r2SCAN+rVV10 gives LiTlSm2S4 (space group Cmcm) (remark: 4f levels left out) an energy above hull of 14 meV/atom, a density of 5.46 g/cm³ and a formation energy with spin-orbit coupling of -1.863 eV/atom.

r2SCAN+U predicts that MgO13P3V3 (space group P21/m) has an energy above hull of 60 meV/atom and a density of 3.41 g/cm³.

r2SCAN gives ClF5Rb2Tc (space group I4mm) an energy above hull of 40 meV/atom, a cohesive energy of 4.13 eV/atom and a density of 3.72 g/cm³.

r2SCAN+rVV10 predicts that CsHgNaSe (space group P4/nmm) has an energy above hull of 99 meV/atom, a cohesive energy of 2.24 eV/atom, a density of 5.37 g/cm³ and a formation energy with spin-orbit coupling of -0.888 eV/atom.

r2SCAN+rVV10 predicts that Ga2Mg2S5 (space group P-3m1) has an energy above hull of 8 meV/atom, a cohesive energy of 4.00 eV/atom and a density of 3.22 g/cm³.

r2SCAN+rVV10 gives BiCdFSr (space group P4/nmm) an energy above hull of 12 meV/atom, a cohesive energy of 3.57 eV/atom, a density of 7.37 g/cm³ and a formation energy with spin-orbit coupling of -1.885 eV/atom.

r2SCAN+rVV10 predicts that TlH2I (space group Pmmn) has an energy above hull of 29 meV/atom, a cohesive energy of 2.45 eV/atom, a density of 5.57 g/cm³ and a formation energy with spin-orbit coupling of -0.293 eV/atom.

r2SCAN+rVV10 gives Br6KNp (space group C2/m) an energy above hull of 61 meV/atom, a cohesive energy of 3.32 eV/atom, a density of 4.36 g/cm³ and a formation energy with spin-orbit coupling of -1.488 eV/atom.